Simulation summary

Compound, Symmetry, System, Theory, Remark, Result
LaFeAl₄, Pmma, -, DFT (r2SCAN), -, largest atom-resolved magnetic moment 1.60 μ_B; J_s 0.00 T; magnitude of the spin polarisation P at the Fermi energy 0.00 %; energy advantage of parallel spin alignment over the best alternative arrangement -65 meV per magnetic atom
CsCl-type PdAl, -, -, hybrid DFT (HSE06), -, cell volume per atom 14.2 Å³ per atom
Mg₁₀N (0001), P3̄m1, -, DFT (r2SCAN), -, surface energy σ 0.34 J/m²
ZrTi3Mn8, P3m1, "double counting: fixed, bands: pbesol, kelvin: 600", "PBEsol+DMFT at 600 K with a fixed double counting, paramagnetic", -, paramagnetic DMFT band gap 0.0 eV; m*/m_DFT from DMFT 2.27; Sommerfeld coefficient γ per formula unit from DMFT 118.4 mJ/(mol K²); maximum single-axis long-lived local moment of the paramagnetic phase from DMFT 1.46 μ_B; maximum instantaneous local moment along a single axis (DMFT) 2.54 μ_B
Y₃InTe₂ (103), Immm, -, r²SCAN+rVV10, -, work function 3.55 eV
Li₂Ba₄Cd₃P₆, Cmcm, -, r²SCAN+rVV10, -, electron DOS effective mass 1.0 m_0; conduction band effective density of states N_c at 300 K 2.6e+19 cm⁻³; CB1–CB2 separation 0.01 eV; effective hole mass 0.60 m_0; valence band DOS mass 1.2 m_0; effective DOS N_v (T = 300 K) 3.5e+19 cm⁻³
SrZrBr₆, C2/m, -, r²SCAN+rVV10 shifted to the HSE06 gap, -, direct absorption onset at α = 1 μm⁻¹ 3.86 eV; computed onset–gap separation (E_onset − E_gap) 0.20 eV; direct absorption onset at α = 10 μm⁻¹ 4.02 eV; direct absorption coefficient at 589 nm 0.00 per μm; maximum theoretical PV efficiency for a 0.5-micrometer-thick absorber (direct absorption only) 0.2 %
Na₅SnP₃, P2₁/c, -, DFT (r2SCAN), -, gravimetric heat capacity at constant volume (298 K) 0.646 J/(g K)
MnCo₅, Cmmm, -, DFT (r2SCAN), -, interband ε_2 at 0.5 eV 40; interband ε_2 at 0.75 eV 30; interband ε_2 at 1 eV 30; interband ε_2 at 1.25 eV 30; interband ε_2 at 1.5 eV 28; interband ε_2 at 2 eV 21
YbRh₃B₂, P6/mmm, -, DFT (r2SCAN), -, bulk modulus 215 GPa
V₅GeSi₂ (111), Fmmm, -, DFT (r2SCAN), -, surface energy σ 2.19 J/m²
C4H5IN2O, P-1, at 4 GPa, r²SCAN+D3(BJ), -, longest I–X distance (X = first-shell neighbor) 2.038 Å; relative change in volume ΔV/V_0 -17.18 %
Sc3GaN, Pm-3m, "(111) surface, ending in Sc3Ga over N and, on the other side, ending in N over Sc3Ga", DFT (r2SCAN), -, mean specific surface energy 1.98 J/m²; mean direction-averaged surface stress (tensile positive) 0.6 N/m
yavapaiite-type BaGe(PO₄)₂, -, "carbon substituting for oxygen, on the 8j site with fractional coordinates 0.02, 0.25, 0.32", r²SCAN with HSE06 band edges, further charges may be stable, (2+/0) transition level above the valence band 2.71 eV; (2+/0) transition level below the conduction band 3.83 eV; acceptor ionization energy (0/−) 3.59 eV; (0/−) acceptor level below the conduction band 2.95 eV; (−/2−) double acceptor level above the valence band 5.21 eV; (−/2−) double acceptor level below the conduction band 1.32 eV
HgGaCl₄, P1̄, pressure: 4 GPa, PET-MAD-S 1.6+D3(BJ) (machine-learned potential), -, cell volume per atom 22.8 Å³ per atom
YbNiSn, Pnma, -, DFT (r2SCAN), -, compression modulus 83 GPa